DFT results

[r²SCAN] AlHf6N4 (P63/mmc): density = 12.37 g/cc, decomposition energy ΔEd (compound minus competing phases) = 20 meV per atom, E_coh = 7.04 eV/atom, DOS at the Fermi level = 0.16 per eV per atom
[r²SCAN] PdScTe (F-43m, cubic): density = 7.02 g/cc, decomposition energy ΔEd (compound minus competing phases) = 322 meV per atom, E_coh = 4.33 eV/atom, DOS at the Fermi level = 0.78 per eV per atom
[r²SCAN] rubidium phosphide (P6/mmm, hexagonal): density = 2.163 g/cc, mean nearest-neighbor separation = 3.461 Å, lattice constant a = 6.143 Å, unit cell dimension c = 6.751 Å, mean distance between the Rb site and its first-shell neighbors = 3.522 Å
[r²SCAN] BaNa6P (R-3m, rhombohedral): density = 1.534 g/cc, mean nearest-neighbor separation = 3.158 Å, lattice constant a = 4.929 Å, unit cell dimension c = 47.27 Å, average P-site bond length (8 nearest neighbors) = 2.837 Å